Calculated properties

When Co2NiAl4 (R-3m) is calculated with r2SCAN, the elastic constant (C11) is 309 GPa, the elastic constant (C12) is 97.6 GPa, the elastic constant (C13) is 86.5 GPa, the elastic constant (C33) is 275 GPa, the elastic constant (C44) is 95.5 GPa and the elastic constant (C14) is 3.5 GPa.
When CoNiP2 (Pmc21, No. 26) is calculated with r2SCAN, the elastic constant (C11) is 262 GPa, the elastic constant (C12) is 90.5 GPa, the elastic constant (C13) is 137 GPa, the elastic constant (C22) is 243 GPa, the elastic constant (C23) is 137 GPa and the elastic constant (C33) is 314 GPa.
When Ti4SnGeN2 (P-6m2) is calculated with r2SCAN, the elastic constant (C11) is 239 GPa, the elastic constant (C12) is 103 GPa, the elastic constant (C13) is 132 GPa, the elastic constant (C33) is 283 GPa and the elastic constant (C44) is 111 GPa.
When Y2PdAu (P21/m, No. 11) is calculated with r2SCAN, the elastic constant (C11) is 127 GPa, the elastic constant (C12) is 83.7 GPa, the elastic constant (C13) is 69.8 GPa, the elastic constant (C22) is 125 GPa, the elastic constant (C23) is 72.1 GPa and the elastic constant (C33) is 111 GPa.